Simulation summary

KTeOF3 [No. 86] was studied in r²SCAN, quasi-harmonic to first order, where its α_V/3 at 300 K (r2SCAN) equals 31.5 ppm/K, its average Grüneisen parameter at 300 K (r2SCAN) equals 1.07 and its constant-volume thermal pressure coefficient at 300 K from the r2SCAN functional equals 2.25 MPa/K.
Tm2Zn17 [R-3m] was studied in r²SCAN, quasi-harmonic to first order, where its α_V/3 at 300 K (r2SCAN) equals 18.3 ppm/K, its average Grüneisen parameter at 300 K (r2SCAN) equals 2.00 and its constant-volume thermal pressure coefficient at 300 K from the r2SCAN functional equals 5.23 MPa/K.
Within r²SCAN, quasi-harmonic to first order, DyPt3Ga2 [No. 194] is found to have an α_V/3 at 300 K (r2SCAN) of 11.5 ppm/K, a mean linear CTE (300–1000 K, r2SCAN) of 11.8 ppm/K, an average Grüneisen parameter at 300 K (r2SCAN) of 2.19 and a constant-volume thermal pressure coefficient at 300 K from the r2SCAN functional of 5.18 MPa/K.
As measured, BaSn(BO3)2 (R-3) has a linear thermal expansion coefficient of 5.4 10⁻⁶/K (low-temperature cofired ceramic). Within r²SCAN, quasi-harmonic to first order, dolomite-type BaSn(BO3)2 is found to have an α_V/3 at 300 K (r2SCAN) of 3.2 ppm/K, a mean linear CTE (300–1000 K, r2SCAN) of 4.3 ppm/K and an average Grüneisen parameter at 300 K (r2SCAN) of 0.45.
Within r²SCAN, quasi-harmonic to first order, ThPtSi [I41md] is found to have an α_V/3 at 300 K (r2SCAN) of 8.0 ppm/K, a mean linear CTE (300–1000 K, r2SCAN) of 8.4 ppm/K, an average Grüneisen parameter at 300 K (r2SCAN) of 1.88 and a constant-volume thermal pressure coefficient at 300 K from the r2SCAN functional of 3.49 MPa/K.
Ba2Bi3 [No. 71] was studied in r²SCAN+rVV10, quasi-harmonic to first order, where its α_V/3 at 300 K (r2SCAN) equals 20.6 ppm/K, its average Grüneisen parameter at 300 K (r2SCAN) equals 2.09 and its constant-volume thermal pressure coefficient at 300 K from the r2SCAN functional equals 2.24 MPa/K.
Within r²SCAN, quasi-harmonic to first order, BeGeN2 [No. 33] is found to have an α_V/3 at 300 K (r2SCAN) of 4.1 ppm/K, a mean linear CTE (300–1000 K, r2SCAN) of 6.4 ppm/K, an average Grüneisen parameter at 300 K (r2SCAN) of 0.95 and a constant-volume thermal pressure coefficient at 300 K from the r2SCAN functional of 2.50 MPa/K.